{"compound": "rhombohedral Pt2Te3", "space_group": "R-3c, no. 167", "method": "HSE", "calculated band gap including spin-orbit coupling [eV]": 0.00}
{"compound": "monoclinic FeVTe4", "space_group": "C2/m, no. 12", "method": "r²SCAN+rVV10", "calculated band gap including spin-orbit coupling [eV]": 0.00}